Calculated properties

We ran PBEsol on K3AgCl4 (Pm-3m) and found that its relative permittivity εr (electronic contribution, averaged over directions) is 3.053, its n_avg (long-wavelength limit, mean over directions) is 1.747 and its optical anisotropy Δn (ne − no) is 0.000.
As measured, BaCl2 (Pnma) has a refractive index of 1.736 (α). When cotunnite-type barium chloride is calculated with PBEsol, the relative permittivity εr (electronic contribution, averaged over directions) is 3.386 and the n_avg (long-wavelength limit, mean over directions) is 1.840.
We ran PBEsol on Na2HgI4 (P-42m) and found that its relative permittivity εr (electronic contribution, averaged over directions) is 3.553 and its n_avg (long-wavelength limit, mean over directions) is 1.885.
When Na7LiO4 (P-43m) is calculated with PBE, the relative permittivity εr (electronic contribution, averaged over directions) is 3.192, the n_avg (long-wavelength limit, mean over directions) is 1.786 and the optical anisotropy Δn (ne − no) is 0.000.
We ran PBEsol on Nb3VFe4Sb4 (P-43m) (remark: doubtful) and found that its relative permittivity εr (electronic contribution, averaged over directions) is 25.74 and its n_avg (long-wavelength limit, mean over directions) is 5.073.
When Al4Sb3As (P-43m) is calculated with PBEsol (remark: doubtful), the relative permittivity εr (electronic contribution, averaged over directions) is 11.69 and the n_avg (long-wavelength limit, mean over directions) is 3.418.
We ran PBEsol on CsK2P (Fm-3m) (remark: doubtful) and found that its relative permittivity εr (electronic contribution, averaged over directions) is 7.071 and its n_avg (long-wavelength limit, mean over directions) is 2.659.
We ran PBEsol on Cs4ICl3 (Im-3m) and found that its relative permittivity εr (electronic contribution, averaged over directions) is 3.079, its n_avg (long-wavelength limit, mean over directions) is 1.755 and its optical anisotropy Δn (ne − no) is 0.000.